Crystal; Space group; Theory; r2SCAN electronic specific heat coefficient γ, including any spin-orbit correction [mJ/(mol K²)]
Ti5ON4; P63/mmc; r2SCAN with the coupling to phonons; 17.93
magnesium titanium nitride (MgTi3N4); Cmmm, no. 65; r2SCAN with the coupling to phonons; 9.20